Nb7Ta in I4/mmm by GFN1-xTB (tight binding) => volume of the conventional unit cell 300.1 Å³, number of formula units Z 2
AlB3N2P2 in R3m by MACE-MPA-0 (machine-learned potential) => volume of the unit cell (hexagonal axes) 236.9 Å³, number of formula units Z 3, volume per atom 9.869 Å³
CuSc2Te2F4 in Pmm2, no. 25 by r²SCAN+rVV10 => cell volume 1286 Å³, number of formula units Z 7
beta-Cu2HgI4 in I-42m by PBE => cell volume (Z = 2) 489.0 Å³
zincblende InP by revPBE => volume of the unit cell (Z = 4) 216.1 Å³
HgZnS2 in Cm, no. 8 by r2SCAN => cell volume 360.2 Å³, number of formula units Z 4
Cr4Ga in I4/m, no. 87 by PBEsol => unit-cell volume (Z = 2) 116.3 Å³
W4Pd5Pt3 in C2, no. 5 by PET-OMat-S (machine-learned potential) => volume of the conventional unit cell 366.6 Å³, number of formula units Z 2
MgCdSSe in P63mc, no. 186 by BEEF-vdW => conventional cell volume 213.7 Å³, number of formula units Z 2, volume per atom 26.72 Å³
Y7Cu16CoO32 in C2 by r²SCANh => unit cell volume 1186 Å³, number of atoms in the cell 112, volume per atom 10.59 Å³
Li2PtSn2 in I41/amd, no. 141 by r²SCAN+rVV10 => unit cell volume 387.8 Å³, number of atoms in the cell 20
LiFeF4 in P21/c, no. 14 by r²SCAN+U => unit cell volume (12 atoms) 130.6 Å³
PbFe4V2O12 in R3m, no. 160 by r²SCAN+U => cell volume (hexagonal axes, 57 atoms) 727.9 Å³, volume per atom 12.77 Å³
VCoGe2 in P4/nmm, no. 129 by PET-OMat-S (machine-learned potential) => unit-cell volume 110.0 Å³, number of formula units Z 2
HfZrNiP in P21/m by MACE-MPA-0 (machine-learned potential) => unit-cell volume (Z = 2) 131.0 Å³
In2N in P63mc by r²SCAN+rVV10 => cell volume 101.8 Å³, number of atoms in the cell 6
GaAl3As4 in Pmm2 by LDA => conventional cell volume (8 atoms) 178.4 Å³, volume per atom 22.30 Å³
HfIrCoAl in F-43m, no. 216 by r2SCAN => unit cell volume 237.1 Å³, number of formula units Z 4
CoNiGe in Pmc21, no. 26 by PET-OMat-S (machine-learned potential) => unit cell volume 140.6 Å³, number of atoms in the cell 12
SrTiPb2O6 in F-43m by SevenNet-0 (machine-learned potential) => cell volume 556.4 Å³, number of formula units Z 4, volume per atom 13.91 Å³
CsLi2FeF6 in Immm, no. 71 by r²SCAN+U => unit cell volume 290.2 Å³, number of atoms in the cell 20, volume per atom 14.51 Å³
HfTi2SbN2 in P63/mmc, no. 194 by r2SCAN => cell volume V (Z = 2) 161.6 Å³, volume per atom 13.47 Å³
CaTiGa in P4/nmm by HSE12s+SOC => unit cell volume (Z = 2) 140.8 Å³, volume per atom 23.47 Å³
C13H16Ru in P-1, no. 2 by r²SCAN+rVV10 => cell volume 492.0 Å³, number of formula units Z 2
TaPO5 in P4/nmm by optB88-vdW => unit cell volume (14 atoms) 168.6 Å³
Hf3N4 in P-1 by PBEsol => volume of the conventional unit cell 181.4 Å³, number of formula units Z 2
CdAuF5 in P-1, no. 2 by HSE06 => conventional cell volume (Z = 1) 122.9 Å³
TlTaO4 in P2/c by r2SCAN => unit cell volume 154.1 Å³, number of atoms in the cell 12
In8P3Sb5 in P3m1, no. 156 by r2SCAN => volume of the conventional unit cell 504.7 Å³, number of formula units Z 1
Cd2PCl in R3m by MACE-MPA-0 (machine-learned potential) => unit-cell volume (hexagonal axes) 349.8 Å³, number of atoms in the cell 12
PdGaO2 in P63/mmc by r2SCAN => volume of the unit cell 90.24 Å³, number of formula units Z 2, volume per atom 11.28 Å³
Sc2Sn3Cl12 in Pm, no. 6 by r²SCAN+rVV10 => volume of the unit cell 480.4 Å³, number of formula units Z 1